Computed values

r2SCAN+rVV10 predicts that HfReS₂Te₂ in P3m1, no. 156 (remark: without LO-TO splitting) has a top optical phonon of 360 cm⁻¹. r2SCAN+rVV10 with HSE06 band edges predicts that I-42d SiO2(110) on Fddd InOF(011) has a valence offset (film less substrate) of -0.79 eV and a conduction offset (film less substrate) of 3.89 eV. r²SCAN gives Ba₃ScHf₂O₉ in P3̄m1, no. 164 a field gradient Vzz (Sc) of -0.10 ×10²¹ V/m², a field gradient's asymmetry (Sc) of 0.00, a quadrupole coupling size (Sc) of 0.539 MHz, a highest NQR line (Sc) of 0.116 MHz and a field gradient Vzz (Hf) of 0.03 ×10²¹ V/m². GGA-PBEsol gives ordered Sr₀.₂Ca₀.₈Ag in P4/mmm, no. 123 a bulk modulus of 40 GPa. r²SCAN gives Ca₂AgAu₂ in Immm, no. 71 a density of 8.23 g/cm³, an energy above competing phases of 22 meV/atom, a cohesive energy of 3.44 eV/atom and a states at Fermi level of 0.41 per eV per atom. GGA-PBEsol gives Ag2MgSiO4 in C2/m a lowest optical phonon at the zone centre (negative if imaginary) of 86.86 cm⁻¹, a mean electronic relative permittivity of 6.196 and a long-wavelength refractive index (mean over directions) of 2.489. r2SCAN+rVV10 predicts that the (312) surface of TiW7 in P4/mmm has a surface energy of 4.02 J/m². r²SCAN predicts that BaMgPtAg in R3m, no. 160 has a states at Fermi level with spin-orbit coupling of 0.33 per eV per atom.